{"formula": "W2N", "sg": "P63/mmc", "xc": "PBEsol + spin-orbit coupling", "plasma energy [eV]": 4.8, "root mean square Fermi speed [×10⁶ m/s]": 0.45, "states of both spins at Fermi level [per eV per atom]": 0.53, "electron phonon coupling lambda": 0.48, "transport electron phonon coupling": 0.51, "phonon energy below which half of the transport coupling lies [meV]": 21}